DFT results

Within r²SCAN, IrVGe (#216) is found to have a mean longitudinal polar phonon of 36 meV.

Within r²SCAN, AlMgY$_{3}$S$_{7}$ (#173) is found to have a mean longitudinal polar phonon of 39 meV.

Ti(CO3)2 (P21/c) was studied in r²SCAN, where its mean longitudinal polar phonon equals 93 meV.

CaSbF$_{5}$ (#9) was studied in r²SCAN, where its mean longitudinal polar phonon equals 52 meV.

Within r²SCAN, InSrAsO (#186) is found to have a mean longitudinal polar phonon of 35 meV.

Within r²SCAN, Al$_{2}$Sm$_{2}$SrO$_{7}$ (#139) is found to have a mean longitudinal polar phonon of 68 meV.

Within r2SCAN+rVV10 and r2SCAN, CaSr$_{2}$P$_{2}$ (#36) is found to have a mean longitudinal polar phonon of 31 meV.